Computed values

* ZrScSe (Cmcm): DFT-r2SCAN energy above hull 80 meV/atom, cohesive energy 5.23 eV/atom, states at Fermi level 0.33 per eV per atom, unenhanced Sommerfeld coefficient 2.34 mJ/(mol K²), density 5.45 g/cm³
* Sr2GaSi (P21/m): DFT-r2SCAN energy above hull 12 meV/atom, cohesive energy 3.30 eV/atom, states at Fermi level 0.52 per eV per atom, unenhanced Sommerfeld coefficient 4.84 mJ/(mol K²), density 3.85 g/cm³
* In₂Cs₂Cl₅ (Imma): r2SCAN+rVV10 energy above hull 90 meV/atom, cohesive energy 3.18 eV/atom, states at Fermi level 0.10 per eV per atom, unenhanced Sommerfeld coefficient 2.07 mJ/(mol K²), density 3.61 g/cm³
* La2RhGa4Sn2 (I4/mmm): DFT-r2SCAN energy above hull 79 meV/atom, cohesive energy 4.13 eV/atom, states at Fermi level 0.42 per eV per atom, unenhanced Sommerfeld coefficient 8.91 mJ/(mol K²), density 7.54 g/cm³, formation energy with spin-orbit coupling -0.664 eV/atom
* AlFeTa (Imma): DFT-r2SCAN energy above hull 1 meV/atom, cohesive energy 5.72 eV/atom, states at Fermi level 0.48 per eV per atom, unenhanced Sommerfeld coefficient 3.42 mJ/(mol K²), density 10.21 g/cm³, formation energy with spin-orbit coupling -0.317 eV/atom
* Al₃VZr₂ (R3̄m), +2.4% uniaxial deformation along [0001], cell otherwise fixed: PBEsol+DMFT electronic heat capacity coefficient γ 27.186 mJ/(mol K²)
* Cu₆PtNi (P4/mmm): DFT-r2SCAN energy above hull 30 meV/atom, cohesive energy 4.27 eV/atom, states at Fermi level 0.46 per eV per atom, unenhanced Sommerfeld coefficient 8.72 mJ/(mol K²), density 11.14 g/cm³, formation energy with spin-orbit coupling -0.050 eV/atom
* Y3WO6(BO3) (P63): DFT-r2SCAN isochoric heat capacity (50 K) 36 J/(mol K), isochoric heat capacity (100 K) 104 J/(mol K), isochoric heat capacity (200 K) 199 J/(mol K), isochoric heat capacity (298 K) 251 J/(mol K), isochoric heat capacity (600 K) 314 J/(mol K), isochoric heat capacity (1000 K) 335 J/(mol K)
* a-Ge₂₅Sb₄₅Te₁₆Se₁₄: r2SCAN+rVV10 (remark: a learned potential made the glass) vibrational entropy at 300 K 5.39 k_B per atom, zero-point energy 21.8 meV/atom
* Zn₃Au₂Ca (P6/mmm): DFT-r2SCAN energy above hull 5 meV/atom, cohesive energy 2.70 eV/atom, states at Fermi level 0.36 per eV per atom, unenhanced Sommerfeld coefficient 5.16 mJ/(mol K²), density 9.52 g/cm³, formation energy with spin-orbit coupling -0.490 eV/atom
* CsIOF₄ (Pnma): r2SCAN+rVV10, harmonic highest phonon by r2SCAN with dispersion forces 898 cm⁻¹, vibrational entropy at 298 K by r2SCAN with dispersion forces 231.7 J/(mol K), frequency of the most imaginary phonon by r2SCAN with dispersion forces (negative, or 0 if there is none) 0 cm⁻¹
* BiAgO₂ (P2₁/m): r2SCAN+rVV10 vibrational entropy (50 K) 18.8 J/(mol K), vibrational entropy (100 K) 46.4 J/(mol K), vibrational entropy (200 K) 89.6 J/(mol K), vibrational entropy (298 K) 122.0 J/(mol K), vibrational entropy (600 K) 186.0 J/(mol K), vibrational entropy (1000 K) 235.6 J/(mol K)
* SnGa₄Zn (C2/m): DFT-r2SCAN energy above hull 147 meV/atom, cohesive energy 2.53 eV/atom, states at Fermi level 0.37 per eV per atom, unenhanced Sommerfeld coefficient 5.22 mJ/(mol K²), density 6.42 g/cm³, formation energy with spin-orbit coupling 0.148 eV/atom
* ZnAu₅La (I4̄m2): DFT-r2SCAN energy above hull 2 meV/atom, cohesive energy 3.76 eV/atom, states at Fermi level 0.36 per eV per atom, unenhanced Sommerfeld coefficient 5.95 mJ/(mol K²), density 14.41 g/cm³, formation energy with spin-orbit coupling -0.549 eV/atom
* Pt₂RuCr (P4/mmm): DFT-r2SCAN energy above hull 126 meV/atom, cohesive energy 5.47 eV/atom, states at Fermi level 1.02 per eV per atom, unenhanced Sommerfeld coefficient 9.60 mJ/(mol K²), density 15.79 g/cm³, formation energy with spin-orbit coupling -0.183 eV/atom
* Cu₃K₄Br₁₀ (I4/mmm): r2SCAN+rVV10 energy above hull 23 meV/atom, cohesive energy 2.95 eV/atom, states at Fermi level 0.29 per eV per atom, unenhanced Sommerfeld coefficient 11.7 mJ/(mol K²), density 4.10 g/cm³